crystal; symmetry; system; method; remark; defect formation enthalpy with the Fermi energy at midgap [eV]
As1 Mg1 P1 Sn1; I212121; antimony incorporated on the tin sublattice, in the growth that favours it most; r2SCAN+rVV10 with HSE06 band edges; -; 0.98
O24 Ti7 Zr5; Pc; fluorine incorporated on the oxygen sublattice, site 2a at 0.28 0.18 0.07, in the growth that favours it most; r2SCAN with HSE06 band edges; further charges may be stable; -1.25
Ba1 O8 Pd1 S2; C2/m; vacancy on the oxygen sublattice, site 8j at 0.0 0.26 0.31, in the growth that favours it most; r2SCAN with HSE06 band edges; further charges may be stable; 1.05
cubic indium phosphide; F-43m; vacancy on the indium sublattice, in the growth that favours it most; r2SCAN+rVV10 with HSE06 band edges; further charges may be stable; 2.70
Ga1 Se2; P1; sulfur incorporated on the selenium sublattice, site 1a at 0.84 0.42 0.97, in the growth that favours it most; r2SCAN+rVV10 with HSE06 band edges; -; 0.06
MgCN2 (magnesium cyanamide); R-3m; vanadium incorporated on the magnesium sublattice, in the growth that favours it most; r2SCAN with HSE06 band edges; -; 2.35
ordered ZnGe0.5Si0.5N2; P21; silicon on the germanium site, in equilibrium with the phases into which the crystal would decompose; r2SCAN with HSE06 band edges; -; -0.10
In7GaO12; C2/c; interstitial H, in the growth that favours it most; r2SCAN with HSE06 band edges; -; -0.54